Simulation summary

* MgAu3In [P21/m]: r2SCAN interband ε2 (3 eV) 6.3, interband ε2 (5 eV) 4.1